Simulation summary

[LDA] rhombohedral NiBaSe2O8 (space group R-3, rhombohedral): unit cell volume (hexagonal axes) = 457.4 Å³, number of atoms in the cell = 36
[r²SCAN+D3(BJ)] monoclinic CH2Br2 (space group C2/c, monoclinic): unit cell volume (Z = 8) = 726.3 Å³, volume per atom = 18.16 Å³
[MACE-MPA-0 (machine-learned potential)] rhombohedral Hg7S2Se5 (space group R3m, rhombohedral): unit cell volume (hexagonal axes, 42 atoms) = 1257 Å³
[r2SCAN] monoclinic TaTi2ScN4 (space group P2/m, monoclinic): unit cell volume = 81.28 Å³, number of formula units Z = 1, volume per atom = 10.16 Å³
[r2SCAN] orthorhombic BiAlCdTe (space group Pmn21, orthorhombic): unit cell volume (8 atoms) = 268.3 Å³, volume per atom = 33.54 Å³
[rev-vdW-DF2] orthorhombic Ge2SSe (space group Pmc21, orthorhombic): unit cell volume = 177.6 Å³, number of formula units Z = 2, volume per atom = 22.19 Å³
[r2SCAN] orthorhombic SnZn7Mg2PbTeO16 (space group C2221, orthorhombic): unit cell volume = 1288 Å³, number of atoms in the cell = 112
[rigid-ion Morse (force field)] orthorhombic Zn2MgO3 (space group Immm, orthorhombic): unit cell volume (Z = 2) = 110.5 Å³, volume per atom = 9.209 Å³
[r2SCAN] CaY2H8 (space group Immm): unit cell volume (Z = 2) = 211.9 Å³, volume per atom = 9.630 Å³
[r2SCAN] orthorhombic RhFeV6 (space group Cmmm, orthorhombic): unit cell volume (Z = 2) = 207.2 Å³
[LDA] cubic Na4H3Cl (space group Pm-3m, cubic): unit cell volume (8 atoms) = 130.3 Å³
[BLYP] TlAsSe2 (space group P21/c) (remark: it relaxed far from the starting structure): unit cell volume = 2568 Å³, number of formula units Z = 16
[r²SCAN+rVV10] orthorhombic K2TeS2 (space group Imm2, orthorhombic): unit cell volume = 284.5 Å³, number of atoms in the cell = 10
[PBEsol] orthorhombic MoW (space group Ama2, orthorhombic): unit cell volume = 252.2 Å³, number of formula units Z = 8, volume per atom = 15.76 Å³
[r²SCAN+rVV10] tetragonal MnYC (space group P42/mmc, tetragonal) (remark: not the ground state): unit cell volume = 98.41 Å³, number of atoms in the cell = 6
[WC] trigonal ZnHgSe2 (space group P3m1, trigonal): unit cell volume = 102.2 Å³, number of formula units Z = 1
[rev-vdW-DF2] B2NSb (space group P-6m2): unit cell volume = 61.53 Å³, number of formula units Z = 1
[r2SCAN] cubic InIrNiSc (space group F-43m, cubic): unit cell volume = 256.2 Å³, number of formula units Z = 4
[r²SCAN+U] orthorhombic lithium manganate(V) (Li3MnO4) (space group Pmn21, orthorhombic): unit cell volume = 165.1 Å³, number of formula units Z = 2
[LDA] Mg2Sb (space group Fm-3m): unit cell volume (12 atoms) = 313.0 Å³
[EAM (force field)] hexagonal PbMg (space group P63/mmc, hexagonal): unit cell volume = 119.3 Å³, number of atoms in the cell = 4, volume per atom = 29.83 Å³
[r2SCAN] cubic Ga3RuHo (space group Pm-3m, cubic): unit cell volume (15 atoms) = 256.9 Å³
[r²SCAN+rVV10] rhombohedral silver iodate (AgIO3) (space group R3c, rhombohedral): unit cell volume (hexagonal axes) = 453.0 Å³, number of formula units Z = 6, volume per atom = 15.10 Å³
[r2SCAN] monoclinic Cr2MnK2Se6 (space group C2/m, monoclinic): unit cell volume = 549.1 Å³, number of atoms in the cell = 22